| Formula | Space group | Method | Remark | Result |
|---|---|---|---|---|
| BaSrInSbO6 | F-43m | r2SCAN | - | density ρ 6.66 g cm⁻³; energy relative to competing phases 25 meV atom⁻¹; atomization energy per atom 4.95 eV/atom |
| MnCo2Al2B | P63/mmc | r2SCAN | - | density ρ 5.74 g cm⁻³; atomization energy per atom 4.51 eV/atom; total DOS at the Fermi energy 0.442 per eV per atom |
| amorphous In78Si16Mg6 oxide | - | r2SCAN+rVV10 | a learned potential made the glass | density ρ 5.995 g cm⁻³; Young's modulus E 99.8 GPa; average number of nearest neighbors per cation 5.32; average bond length d_avg 2.088 Å; formation energy -2.06 eV/atom |
| CuBi | P21/c | optB86b-vdW | - | density ρ 9.55 g cm⁻³; total DOS at the Fermi energy 0.24 per eV per atom |
| ZrSn5N8 | R-3m | r2SCAN | - | density ρ 7.083 g cm⁻³; mean nearest-neighbour (NN) spacing 2.120 Å; a-axis lattice constant 6.438 Å; lattice constant c 15.61 Å; mean Zr-site bond distance (CN = 6) 2.201 Å |
| amorphous Si77B12Zr11 oxide | - | r2SCAN+rVV10 | a learned potential made the glass | density ρ 2.52 g cm⁻³ |
| HfTa4N4 | I4/m | r2SCAN | - | density ρ 15.03 g cm⁻³; mean nearest-neighbour (NN) spacing 2.177 Å; a-axis lattice constant 6.959 Å; lattice constant c 4.373 Å; mean Ta-site bond distance (CN = 5) 2.219 Å |
| L12 Zr3In | - | r2SCAN | - | density ρ 7.25 g cm⁻³; energy relative to competing phases -43 meV atom⁻¹; atomization energy per atom 5.17 eV/atom; total DOS at the Fermi energy 0.70 per eV per atom |
| Ba35BeO36 | P3m1 | r2SCAN0 | - | density ρ 6.16 g cm⁻³; energy relative to competing phases 50 meV atom⁻¹ |
| amorphous tin-selenium (15 at.% Sn and 85 at.% Se) | - | r2SCAN+rVV10 | a learned potential made the glass | density ρ 4.49 g cm⁻³ |
| CuInGa5 | P4/mmm | r2SCAN | elastically unstable | density ρ 6.77 g cm⁻³ |
| Cs2Zn2As2Cl | I4/mmm | r2SCAN | - | density ρ 4.88 g cm⁻³; energy relative to competing phases 16 meV atom⁻¹; atomization energy per atom 2.57 eV/atom; total DOS at the Fermi energy 0.17 per eV per atom |
| amorphous Si14.6Al11.3Hf10.6O55.2N8.2 | - | r2SCAN+rVV10 | a learned potential made the glass | density ρ 4.83 g cm⁻³ |
| Ni2Mn3O8 | C2/m | r2SCAN+U | - | density ρ 5.26 g cm⁻³; energy relative to competing phases 29 meV atom⁻¹ |
| Sr2PtAlO6 | P-1 | r2SCAN | - | density ρ 7.11 g cm⁻³ |
| NaGa2Hf2N5 | P63mc | r2SCAN | - | density ρ 8.01 g cm⁻³; energy relative to competing phases 50 meV atom⁻¹; atomization energy per atom 5.55 eV/atom |
| La4AlS3 | Pm-3m | PBEsol | - | density ρ 5.42 g cm⁻³; energy relative to competing phases 102 meV atom⁻¹; total DOS at the Fermi energy 0.33 per eV per atom |
| CoWO3(SeO4) | P21/c | r2SCAN+U+rVV10 | - | density ρ 5.76 g cm⁻³; energy relative to competing phases 27 meV atom⁻¹ |
| ordered WS0.5Se1.5 | P3m1 | r2SCAN+D3(BJ) | - | density ρ 8.875 g cm⁻³; mean nearest-neighbour (NN) spacing 2.490 Å |
| RbNi4Pb4Bi8 | P21 | r2SCAN | - | density ρ 8.25 g cm⁻³; energy relative to competing phases 29 meV atom⁻¹; atomization energy per atom 2.94 eV/atom; total DOS at the Fermi energy 0.19 per eV per atom |
| SrSnO2 | Pca21 | r2SCAN | - | density ρ 5.33 g cm⁻³; energy relative to competing phases 37 meV atom⁻¹; atomization energy per atom 4.96 eV/atom |
| Na2Mg3Br8 | R-3m | r2SCAN | - | density ρ 3.43 g cm⁻³; energy relative to competing phases 16 meV atom⁻¹; atomization energy per atom 3.11 eV/atom |
| amorphous Si35.2Ca6.7O20.3N37.8 | - | r2SCAN+rVV10 | a learned potential made the glass | density ρ 2.891 g cm⁻³; Young's modulus E 164.194 GPa; average number of nearest neighbors per cation 4.332; average bond length d_avg 1.878 Å; formation energy -1.760 eV/atom |
| amorphous cobalt-tantalum-zirconium-boron (84 at.% Co, 4 at.% Ta, 4 at.% Zr and 8 at.% B) | - | r2SCAN | a learned potential made the glass | density ρ 9.10 g cm⁻³ |